Simulation summary

Calculations on A15 PbV₃ with r2SCAN meta-GGA yield a lowest optical phonon at the zone centre (negative if imaginary) of 66.67 cm⁻¹.